CoLa2O5 (space group Pnma) | r2SCAN+U | atomic volume: 15 Å³/atom
InKO2 (space group R-3m), lattice parameters set to KLuO2 values | hybrid DFT (HSE06) | theoretical energy gap: 3.3 eV
VBeF5 (space group C2/c) | r2SCAN+U | closest Be–F contact distance: 1.55 angstrom | closest V–F contact distance: 1.93 angstrom
C26H24N6O4 (space group P-1) | r2SCAN+rVV10 | hole effective mass mh* at 9° from the (100) normal: 9.6 m_0 | hole effective mass mh* at 3° from [010]: 24 m_0
IrRu2Sc3 (space group P4/mmm) | DFT (r2SCAN) | closest Sc–Ru contact distance: 2.75 angstrom | closest Sc–Ir contact distance: 2.79 angstrom
ZrNa2Cs2Te4 (space group C222) | r2SCAN+rVV10 | theoretical smallest valence-to-conduction band separation at the same k-point: 2.06 eV | theoretical energy gap including spin-orbit interaction: 2.02 eV
IrRhGd2 (space group Fm-3m) | DFT (r2SCAN) | magnetization M: 3.5 μB per atom
GaSb (110)/LiF (100) stack, fit 2 | r2SCAN+rVV10 | work of separation per unit area: 0.165 J m⁻² | shortest distance across the interface: 3.25 angstrom | interface dipole barrier: 0.132 eV
Ru2Gd5O12 (space group C2/m) | DFT (r2SCAN) | √⟨u²⟩ per Cartesian component for Gd at 0 K: 0.030 angstrom | √⟨u²⟩ per Cartesian component for Ru at 0 K: 0.030 angstrom | √⟨u²⟩ per Cartesian component for O at 0 K: 0.054 angstrom
Ni2PtMo (space group Pnma) | AM05 | electronic DOS in a window of about ±0.4 eV centered on the Fermi energy: 0.804 states/eV per atom
ZnCa2P2 (space group P2_1/c) | DFT (r2SCAN) | linear pressure coefficient of Eg: -27.5 meV/GPa | theoretical V(dE_g/dV): 1.63 eV | theoretical direct-gap volume deformation potential aV: 1.63 eV | B: 59.3 GPa
MnCeCl6 (space group C2/m) | r2SCAN+U+rVV10 | hole mass mh at 7 degrees from [101]: 1.0 m_0 | b-axis hole mass mh,b: 2.4 m_0 | hole mass mh at 7 degrees from [10−1]: 38 m_0
ErAsO4 (space group I41/amd) | r2SCAN shifted to the HSE06 gap | n(0): 1.79 | high-frequency relative permittivity: 3.21 | real refractive index (589 nm): 1.81 | optical birefringence (λ → ∞): 0.093 | birefringence (λ = 589 nm): 0.097 | Abbe number Vd: 59
ZrMgN2 (space group R-3m), N_i defect | r2SCAN with HSE06 band edges (remark: further charges may be stable) | zero-phonon line for hole capture in charge state -1: 1.23 eV | relaxation energy E_rel (hole capture, initial charge -1): 0.73 eV
Pr3AsS5Cl2 (space group Cc) | r2SCAN shifted to the HSE06 gap | n(0): 2.42 | high-frequency relative permittivity: 5.87 | real refractive index (589 nm): 2.56 | optical birefringence (λ → ∞): 0.039 | birefringence (λ = 589 nm): 0.058 | Abbe number Vd: 13
Ca2Ge (100) on BaHfN2 (001) | r2SCAN+rVV10 with HSE06 band edges | valence band offset Ev(Ca2Ge) − Ev(BaHfN2): 1.78 eV | conduction band offset Ec(Ca2Ge) − Ec(BaHfN2): 0.33 eV